First-principles data

According to r²SCAN, SnPb₂STe₂ (space group P3m1) (+1.6% equibiaxial strain in (0001), other strain components zero) has a strain energy per atom of 4.582 meV per atom and a ⟨σ_∥⟩ (tension positive) of 1.408 GPa.
At the r²SCAN+D3(BJ)-ATM level, Cu₂GeS₂Se (space group Imm2) (-0.5% isotropic strain within the (001) plane) shows a strain energy per atom of 0.284 meV per atom and a ⟨σ_∥⟩ (tension positive) of -0.482 GPa.
According to BLYP, AlGa₃P₂Sb₂ (space group Cmm2) (+3% uniaxial deformation along [001]) has a strain energy per atom of 5.083 meV per atom and an axial stress under uniaxial loading (tensile positive) of 2.022 GPa.
At the GGA-PBEsol level, Cs2MgH4 (space group I4/mmm) (-1.2% biaxial strain in the (100) plane) shows a strain energy per atom of 0.653 meV per atom and a ⟨σ_∥⟩ (tension positive) of -0.480 GPa.
At the PET-MAD-S 1.6 (machine-learned potential) level, U₃Si (uranium silicide) (space group I4/mcm) (+3.6% isotropic strain within the (100) plane) shows a strain energy per atom of 35.56 meV per atom and a ⟨σ_∥⟩ (tension positive) of 7.768 GPa.
At the PET-OMAD-S (machine-learned potential) level, M-YTaO4 (space group C2/c) (+1% uniaxial strain along [100]) shows a strain energy per atom of 0.731 meV per atom and an axial stress under uniaxial loading (tensile positive) of 1.907 GPa.
According to MACE-MPA-0 (machine-learned potential), α-Ti (space group P6₃/mmc) (uniaxially strained by -2.4% along [1-100], zero transverse strain) has a strain energy per atom of 6.071 meV per atom and an axial stress under uniaxial loading (tensile positive) of -4.699 GPa.
According to r²SCAN+D3(BJ), Hf₃TiO₈ (hafnium titanium oxide) (space group C2/m) (-2.4% isotropic strain within the (001) plane) has a strain energy per atom of 13.84 meV per atom and a ⟨σ_∥⟩ (tension positive) of -7.734 GPa.
At the r²SCAN level, Ti₂VTe₄ (titanium vanadium telluride) (space group P-1) (+0.8% isotropic strain within the (001) plane) (remark: doubtful) shows a strain energy per atom of 0.910 meV per atom and a ⟨σ_∥⟩ (tension positive) of 0.727 GPa.
According to CHGNet 0.3.0 (machine-learned potential), ZrGe (zirconium germanide) (space group Pnma) (-1.5% isotropic strain within the (001) plane) has a strain energy per atom of 3.741 meV per atom and a ⟨σ_∥⟩ (tension positive) of -2.302 GPa.
According to SevenNet-l3i5 (machine-learned potential), HgSn₄SeTe₄ (space group I4mm) (+3% shear, axes [110] and [001]) has a strain energy per atom of -0.705 meV per atom and a shearing stress of 0.178 GPa.
According to MEAM (force field), B2 AlCo (space group Pm-3m) (+3.6% shear, axes [110] and [001]) has a strain energy per atom of 6.615 meV per atom and a shearing stress of 5.059 GPa.